Computed values

crystal	symmetry	experimental value	method	energy of formation [eV/atom]
LuAlO3	Imma	-	r²SCAN	-3.56
CaEuS2	R-3m	-	r2SCAN+rVV10	-2.47
3R-InSe	-	formation enthalpy -118 kJ/mol (rhombohedral, 298 K)	rev-vdW-DF2	-0.49
MoSeBr	F-43m	-	HSE06+D3	-0.70
O4SeTe	Cmc21	-	r2SCAN+rVV10	-0.93
F6MgRb2V	Fm-3m	-	r2SCAN+U	-3.32
PS3Zn	C2/m	-	r2SCAN+D4	-0.53
Cu5Te3Se2	Pmmn	-	r2SCAN+rVV10	-0.09
MoO6Sr2Y	C2/m	-	r2SCAN+U	-3.07
cubic Li3Bi	Fm-3m	formation enthalpy -224 kJ/mol (BiF3 type (D0_3), 298 K)	r²SCAN	-0.65
GaRuSc2	Fm-3m	-	GGA-PBE	-0.59
Cs2Sn2Se2S3	C2/c	-	r2SCAN+rVV10	-0.92
MgRu2	Fd-3m	-	GGA-PBEsol	0.23
HoKO6Ti2	C2/m	-	r²SCAN	-3.32
F6Rb3Y	I4/m	-	r²SCAN	-3.55
Nd2TeS2	P-3m1	-	r²SCAN	-2.19
As2Au3Cs3	R-3m	-	r²SCAN	-0.61
MnMoPt2	P4/mmm	-	r²SCAN	-0.51
LuRh3B	Pm-3m	-	GGA-PBE	-0.79
Fe2Mn3O12Ti3	P1	-	r2SCAN+U	-2.53
Br4HgTl2	P4/mmm	-	r2SCAN+rVV10	-0.78
CsTaWO6	Ima2	-	r²SCAN	-2.73
BrCl4P	P1	-	r2SCAN+D4	-0.57
FeKS2	I-42d	-	r²SCAN	-0.98
Rh3Zn	I4/mmm	-	r²SCAN	-0.20
B12Th	Fm-3m	-	GGA-PBE	-0.26
Al4BaO7	P-31c	-	r2SCAN+rVV10	-3.37
TaAuZn	F-43m	-	r²SCAN	0.10
AsPPd	P-1	-	r2SCAN+rVV10	-0.38
AlAuGeS4	I-4	-	r2SCAN+rVV10	-0.58
TbPtBi	P63mc	-	r²SCAN	-1.03
CaFe3Co2	P6/mmm	-	r²SCAN	0.08